NiCu6Zn in P4/mmm
functional: DFT-r2SCAN
unit cell volume: 92.08 Å³
number of atoms in the cell: 8

Ga2HfSe4 in P-3m1
functional: DFT-r2SCAN
unit cell volume (14 atoms): 365.0 Å³